## ordered Cs2BeSn0.5Ge0.5Te4 (F222, #22)
r2SCAN+rVV10 results
formation energy: -0.71 eV/atom

## half-Heusler hafnium nickel tin (F-43m, #216)
vdW-DF2 results
formation energy: -0.48 eV/atom

## Sc6Fe2Ag (Immm, #71)
r2SCAN results
formation energy: -0.05 eV/atom

## Bi2Te3 (bismuth(III) telluride) (R-3c, #167)
r2SCAN+rVV10 results
formation energy: -0.16 eV/atom
expt.: Bi2Te3 (R-3m): formation enthalpy = -77.4 kJ/mol (298 K)

## BaLaPd10 (Pmmm, #47)
r2SCAN results
formation energy: -0.48 eV/atom

## α-Ta2C (P-3m1)
r2SCAN results
formation energy: -0.70 eV/atom
expt.: formation enthalpy = -208.4 kJ/mol (298.15 K)

## pyrite-type manganese diselenide
revPBE+D3 results
remark: D3 may have made this false
formation energy: -0.55 eV/atom
expt.: formation enthalpy = -180.5 kJ/mol (298 K)

## RbLiGeF6 (P312)
r2SCAN results
formation energy: -2.99 eV/atom